Computed values

- La2MnO4 in I4/mmm: HSE12 unit-cell volume 200.9 Å³, number of formula units Z 2
- BaPbGe₂O₆ in P4/mmm, tetragonal: GGA-PBEsol unit-cell volume 116.9 Å³, number of atoms in the cell 10
- TiPtSSe3 in P3m1: r2SCAN+D3(BJ) unit-cell volume 127.6 Å³, number of formula units Z 1
- Ca2ThP2Br2 in R-3m: r2SCAN+rVV10 unit-cell volume (hexagonal axes, 21 atoms) 592.6 Å³
- YLuSi2O7 in C2: r²SCAN unit-cell volume 281.0 Å³, number of formula units Z 2
- LiNaO in P4/nmm, tetragonal: TPSS unit-cell volume (6 atoms) 75.79 Å³, volume per atom 12.63 Å³
- Li₄AsN₃ in Ibca, orthorhombic: r²SCAN unit-cell volume (64 atoms) 604.2 Å³
- alpha-Sr3(PO4)2 in R-3m: GGA-PBEsol unit-cell volume (hexagonal axes, 39 atoms) 491.8 Å³
- NaGe₂H₃O₅ in P1, triclinic: r²SCAN unit-cell volume 148.5 Å³, number of formula units Z 1
- NiAs-type BiPt: GGA-PBE unit-cell volume 94.65 Å³, number of formula units Z 2
- A15 Mo₃Ga in Pm-3n, cubic: RPBE unit-cell volume (8 atoms) 124.2 Å³
- cadmium monosulfide (CdS) in P6₃/mmc, hexagonal: r2SCAN+rVV10 unit-cell volume 161.1 Å³, number of atoms in the cell 8
- AgInSTe in I2₁2₁2₁, orthorhombic: rev-vdW-DF2 unit-cell volume 472.9 Å³, number of atoms in the cell 16, volume per atom 29.56 Å³
- Ti2SbP in P63/mmc: r²SCAN unit-cell volume 144.2 Å³, number of atoms in the cell 8, volume per atom 18.02 Å³
- HfPd in Pmma, orthorhombic: r2SCAN+rVV10 unit-cell volume 71.72 Å³, number of formula units Z 2
- Rb4PdO2 in R-3m: r2SCAN+rVV10 unit-cell volume (hexagonal axes) 501.9 Å³, number of atoms in the cell 21, volume per atom 23.90 Å³